- monoclinic FeTaSe3 (P21/m, No. 11): r²SCAN+rVV10 barrier to sliding 3.19 meV/Å², barrier to sliding, at the harder gap if there are two 3.19 meV/Å²
- rhombohedral GaSiS (R-3m, No. 166): r²SCAN+rVV10 barrier to sliding 1.70 meV/Å²